DFT results

r²SCAN+rVV10 run on cubic ScCuRb2Cl6 (space group Fm-3m) finished: distance to the convex hull = 16 meV/atom, cohesive energy (E_coh) = 3.88 eV atom⁻¹, ρ = 3.31 g/cc
r2SCAN run on CaAuZnGe2 (space group I-4m2) finished: unscreened plasma frequency = 4.95 eV, root-mean-square Fermi velocity = 9.63 ×10⁵ m/s, figure of merit ρ_0λ = 19.8 ×10⁻¹⁶ Ω m², lowest plasma frequency ω_p = 4.49 eV, largest intraband plasma frequency = 5.17 eV, resistivity × MFP along the best axis = 18.5 ×10⁻¹⁶ Ω m²
r2SCAN run on CuZn3O(PO4)2 (space group C2/m) (remark: elastically unstable) finished: C46 = -40.3 GPa
r²SCAN+rVV10 with HSE06 band edges run on monoclinic Ca2Sb2S5 (space group P2_1/c), Sb self-interstitial (Sb_i), at the allowed chemical potentials that minimize its formation energy (remark: further charges may be stable) finished: E_f(q = +3, E_F = E_VBM) = -0.39 eV, E_f(q = +2, E_F = E_VBM) = -0.21 eV, E_f(q = +1, E_F = E_VBM) = 0.92 eV, E_f(q = 0, E_F = E_VBM) = 2.30 eV, E_f(q = -1, E_F = E_VBM) = 3.99 eV
r²SCAN+rVV10 run on monoclinic PaCa2K3Te6 (space group C2/m) finished: Te 5s-band center vs. VBM (occupied states) = -9.53 eV, Te 5p orbital occupancy per atom = 4.9, Te 5p-band center vs. VBM (occupied states) = -1.09 eV
r2SCAN run on RbSbB2O6 (space group Cc) finished: electronic contribution to the dielectric constant = 2.89, ε_ion = 3.92, RI = 1.70, birefringence = 0.090, reflectivity below the band gap = 0.067, high-frequency polarizability α_∞ = 11.8 Å³ per formula unit
r²SCAN+SOC run on stannite HgCu2GeS4, positive charge carriers (holes) (remark: The undoped crystal's own electrons and holes change the coefficient by 10 μV/K or more up to 10¹⁹ per cm³ at 600 K and up to 10²⁰ at 900 K, and the second set's often at heavier doping and lower temperature too. Those values, of which some even have their sign reversed, hang on the gap, and on giving electrons and holes the same relaxation time. r2SCAN usually makes a gap too narrow. HSE06 gives these bands a gap of 1.09 eV) finished: thermopower S with 1e+18 carriers/cm³ at 900 K = -107 μV K⁻¹, thermopower S with 1e+19 carriers/cm³ at 900 K = 33 μV K⁻¹, thermopower S with 1e+20 carriers/cm³ at 900 K = 336 μV K⁻¹, thermopower S with 1e+21 carriers/cm³ at 900 K = 179 μV K⁻¹
HSE06+D3 run on trigonal Al6Se5S (space group P3m1), 2 GPa finished: lattice parameter a = 3.662 Å, unit-cell edge length c = 23.79 Å, ρ = 3.538 g/cc, mean distance to the closest neighbouring atom = 2.400 Å, shortest Al–neighbor distance in the first coordination shell = 2.329 Å, maximum first-shell Al–neighbour separation r_max = 2.554 Å